First-principles data

| Formula | Symmetry | Functional | Result |
|---|---|---|---|
| Cs₂Al₂P₂S | C2/m | TM | cell volume (Z = 2) 378.5 Å³ |
| TiMo₂ | Cmcm | r2SCAN meta-GGA | unit cell volume 188.5 Å³; number of atoms in the cell 12; volume per atom 15.71 Å³ |
| YAuGe | P63mc | r²SCANh | cell volume (6 atoms) 124.9 Å³; volume per atom 20.82 Å³ |
| Cd₄SSe₃ | R3m | r²SCAN+D3(BJ) | unit cell volume (hexagonal axes) 660.1 Å³; number of atoms in the cell 24; volume per atom 27.50 Å³ |
| Dy₃SbO₃ | C2/m | r²SCANh | unit-cell volume (Z = 4) 513.2 Å³ |
| In₃AlP₄ | Cm | PET-OMat-S+D3(BJ) (machine-learned potential) | conventional cell volume 385.5 Å³; number of formula units Z 2 |
| BaScNi₂Si₂ | P4mm | rev-vdW-DF2 | cell volume V 119.2 Å³; number of formula units Z 1 |
| SmNi₄Ge | Cmmm | GGA-PBE | unit cell volume 173.3 Å³; number of formula units Z 2; volume per atom 14.44 Å³ |